Computed values

We ran r²SCAN+D3(BJ) on C10H10Br6IN2P (C2/m) (remark: without LO-TO splitting) and found that its top zone-centre optical mode is 3209 cm^-1.
We ran DFT (r2SCAN) on MgScVS4 (Imma) (remark: without LO-TO splitting) and found that its top zone-centre optical mode is 374 cm^-1.